[r²SCAN] CoRuGaSi (F-43m, No. 216): states at the Fermi level = 0.28 per eV per atom
[r2SCAN shifted to the HSE06 gap] KYAs2O7 (C2): refractive index at long wavelengths = 1.68, electronic permittivity = 2.83, refractive index at 589 nm = 1.70, birefringence at long wavelengths = 0.017, birefringence at 589 nm = 0.017, Abbe number = 53
[HSE06] Sc4RhCo2Hg (R-3m), -1.2% biaxial strain in the (0001) plane: density of states within about 0.2 eV of the Fermi level = 0.399 states/eV per atom, spin polarisation near the Fermi level = 1.95 %, largest spin moment on one atom = 1.798 μB
[GGA-PBEsol] IrRhPt10 (I4/mmm), at 4.5 GPa: lowest optical phonon at the zone centre (negative if imaginary) = 55.27 cm⁻¹
[HSE06] Ca4AlSn3 (I4/mcm, No. 140), (1 0 1) face, film 10.6 angstroms in thickness: surface ionization energy = 3.5 eV
[r2SCAN+U] Ca2NbMoO6 (C2/m): shear modulus = 78.2 GPa, Young's modulus = 204 GPa, Poisson ratio = 0.31, density = 4.90 g/cm³, hydrostatic bulk modulus = 173 GPa, universal anisotropy index = 0.73
[r²SCAN] Zr2MnIr3Si4 (P-4m2): largest spin moment within a sphere = 3.13 μB
[r2SCAN shifted to the HSE06 gap] ordered CuIn0.75Al0.25Se2 (P1, No. 1): calculated onset above band gap = 0.04 eV, onset of direct absorption at 10 per μm = 2.24 eV, direct absorption at 589 nm = 8.6 per μm, efficiency of an ideal solar cell 0.5 μm thick by direct absorption = 31.2 %